DFT results

Task: estimate the r2SCAN result for tetragonal Al1 Bi1 Hf2 Pt2 (space group I-42d).
Answer: unit-cell volume (24 atoms) 506.9 Å³

Task: estimate the PBEsol result for orthorhombic Al2 Au2 Zn1 (space group Pmmn).
Answer: conventional cell volume 170.3 Å³ and number of atoms in the cell 10